Simulation summary

Task: estimate the r2SCAN meta-GGA result for β-Zn2P2O7 (010) (Zn termination above 2 O).
Answer: surface formation energy 0.93 J/m2

Task: estimate the r2SCAN meta-GGA result for MoNi2Pt2 in C2/m.
Answer: C44 151 GPa, C55 94.8 GPa, C66 136 GPa, C15 52.6 GPa, C25 -5.7 GPa and C35 -18.9 GPa